Calculated properties

With r2SCAN meta-GGA, we obtain for Li₂PdZn (Fm3̄m) a volume of the unit cell (16 atoms) of 213.8 Å³.
Calculations on Ta₃Ga (Cmmm) with PET-OMat-S (machine-learned potential) yield a volume of the unit cell of 140.8 Å³ and a number of atoms in the cell of 8.
Calculations on Al₃AsSb₂ (I4̄m2) with DFT-LDA yield a volume of the unit cell (Z = 2) of 319.0 Å³ and a volume per atom of 26.59 Å³.
With DFT (PBEsol), we obtain for Ti₂FeIr₂PdAl₂ (P4̄m2) a volume of the unit cell of 109.7 Å³ and a number of formula units Z of 1.
Calculations on alumotantite (aluminum orthotantalate) with r2SCAN meta-GGA yield a volume of the unit cell of 240.2 Å³ and a number of atoms in the cell of 24.
With WC, we obtain for rhombohedral perovskite potassium metaniobate a volume of the unit cell (hexagonal axes, Z = 3) of 192.4 Å³ and a volume per atom of 12.82 Å³.
With r2SCAN+U, we obtain for Ca2Fe3O7 (C2/m) a volume of the unit cell (24 atoms) of 256.8 Å³ and a volume per atom of 10.70 Å³.
With r2SCAN meta-GGA, we obtain for Y₂GaAs (Pmmn) a volume of the unit cell of 390.6 Å³ and a number of formula units Z of 4.
With r2SCAN meta-GGA, we obtain for TiCu₃Al₂ (P4/mmm) a volume of the unit cell of 79.97 Å³ and a number of atoms in the cell of 6.
Calculations on TaNb₃Ru₂ (Amm2) with optB86b-vdW yield a volume of the unit cell of 198.5 Å³, a number of formula units Z of 2 and a volume per atom of 16.54 Å³.
Calculations on CoCu₃Al (P2₁3) with DFT (PBE) yield a volume of the unit cell of 246.4 Å³ and a number of atoms in the cell of 20.
With r2SCANh, we obtain for MgZn₂AsP (P3m1) a volume of the unit cell of 90.60 Å³, a number of atoms in the cell of 5 and a volume per atom of 18.12 Å³.
Calculations on CrMnPt₆ (P4/mmm) with DFT-LDA yield a volume of the unit cell of 113.5 Å³, a number of formula units Z of 1 and a volume per atom of 14.19 Å³.
Calculations on CsRuInH₆ (P312) with r2SCAN meta-GGA yield a volume of the unit cell (Z = 1) of 131.0 Å³ and a volume per atom of 14.56 Å³.
With DFT (PBE), we obtain for Cs2AgVS4 (Fddd) a volume of the unit cell of 2097 Å³, a number of formula units Z of 8 and a volume per atom of 32.77 Å³.
With PW91, we obtain for RuIrGe (P6₃/mmc) a volume of the unit cell of 87.30 Å³ and a number of atoms in the cell of 6.